Formula & Space group & Case & Method & Donor ionisation energy E$_C$ − E$_D$ calculated with HSE06 [eV] & Defect acceptor charge transition level (CTL) relative to E$_V$ from the HSE06 hybrid functional [eV] & Deepest defect transition level measured from the nearer of the VBM and CBM (HSE06) [eV] \\
\hline
indium sulfide (InS) & Pnnm & S-site N & the study of a defect in HSE06 (with r²SCAN's lattice and size correction) & 1.83 & 0.79 & 0.79 \\